First-principles data

Fe3Cu5 intermetallic in P2/m was studied in MACE-MPA-0 (machine-learned potential), where its volume of the conventional unit cell equals 96.50 Å³ and its number of formula units Z equals 1.
HfSiSe in P4/nmm was studied in PBE+D3(BJ)-ATM+SOC, where its volume of the conventional unit cell (Z = 2) equals 106.2 Å³.
Within GGA-PBE, the barium magnesium titanium oxide BaMgTi2O6 in Pmm2 is found to have a volume of the conventional unit cell of 142.5 Å³ and a number of formula units Z of 1.
Within optB86b-vdW, AlB2-type YB2 is found to have a volume of the conventional unit cell of 36.06 Å³, a number of atoms in the cell of 3 and a volume per atom of 12.02 Å³.
Within r²SCAN, AgUOsO6 in P21 is found to have a volume of the conventional unit cell (18 atoms) of 247.5 Å³.
Within r²SCAN, the lanthanum palladium aluminum germanide LaPdAl4Ge2 in R-3m is found to have a volume of the conventional unit cell (hexagonal axes, 24 atoms) of 490.3 Å³.
CaB6 in Pm-3m was studied in GGA-PBEsol, where its volume of the conventional unit cell (Z = 1) equals 70.43 Å³.
Within GGA-PBE, TiZrSiGe in Pm is found to have a volume of the conventional unit cell (8 atoms) of 135.9 Å³ and a volume per atom of 16.99 Å³.
ZrNiBi in F-43m was studied in GGA-PBE, where its volume of the conventional unit cell equals 248.6 Å³ and its number of atoms in the cell equals 12.
Within MACE-MPA-0 (machine-learned potential), InGaAlSb3 in P3m1 is found to have a volume of the conventional unit cell of 190.9 Å³ and a number of atoms in the cell of 6.
Rh2Pt4In3Sn5 in Pm was studied in r²SCAN, where its volume of the conventional unit cell (14 atoms) equals 290.5 Å³.
Within r2SCAN+rVV10, the magnesium mercury telluride Mg2HgTe3 in Cc is found to have a volume of the conventional unit cell (Z = 4) of 811.4 Å³.
Within GGA-PBEsol, NaLaZrO4 in P4/nmm is found to have a volume of the conventional unit cell of 207.4 Å³ and a number of atoms in the cell of 14.
the potassium vanadium niobium oxide K2VNbO6 in P4/mmm was studied in GGA-PBEsol, where its volume of the conventional unit cell equals 118.2 Å³, its number of atoms in the cell equals 10 and its volume per atom equals 11.82 Å³.
Re2PS4I2 in P-1 was studied in vdW-DF-cx, where its volume of the conventional unit cell (Z = 4) equals 973.8 Å³.
B2 LiCl was studied in rev-vdW-DF2, where its volume of the conventional unit cell equals 34.60 Å³ and its number of formula units Z equals 1.
the zinc nickel oxide Zn2NiO3 in P-3m1 was studied in PET-OMat-S (machine-learned potential), where its volume of the conventional unit cell (Z = 1) equals 59.53 Å³.
Within r²SCAN, TiPt intermetallic in P2_1/m is found to have a volume of the conventional unit cell of 62.08 Å³ and a number of formula units Z of 2.
Within r²SCAN, the yttrium tungsten phosphide YWP3 in Cmcm is found to have a volume of the conventional unit cell (20 atoms) of 559.7 Å³ and a volume per atom of 27.98 Å³.
scheelite VLuO4 was studied in r²SCAN, where its volume of the conventional unit cell (24 atoms) equals 271.4 Å³ and its volume per atom equals 11.31 Å³.
Within LDA, defect chalcopyrite Ga2ZnS4 in I-4 is found to have a volume of the conventional unit cell of 275.4 Å³, a number of formula units Z of 2 and a volume per atom of 19.67 Å³.
K3B6O10Br in R3m was studied in optB88-vdW, where its volume of the conventional unit cell (hexagonal axes) equals 786.6 Å³ and its number of formula units Z equals 3.
WMoCu3Al3 intermetallic in Pmm2 was studied in GGA-PBE, where its volume of the conventional unit cell equals 112.7 Å³, its number of formula units Z equals 1 and its volume per atom equals 14.09 Å³.
Within HSE06, C15 Ni2Hf in Fd-3m is found to have a volume of the conventional unit cell of 325.6 Å³ and a number of atoms in the cell of 24.